At the r²SCAN level, the Zn_Si–C_i center in Si-I (remark: Zn_Si–C_i can rearrange into a lower defect) shows a binding energy E_b (Zn_Si^1- + C_i^0 ⇌ (Zn_Si-C_i)^1-, energy released on pairing) of 1.31 eV and a binding energy E_b (Zn_Si^2- + C_i^0 ⇌ (Zn_Si-C_i)^2-, energy released on pairing) of 0.83 eV.

At the GGA-PBEsol level, Sc7Hg2B12 (P-3m1) shows a shear modulus G of 91 GPa and an E of 229 GPa.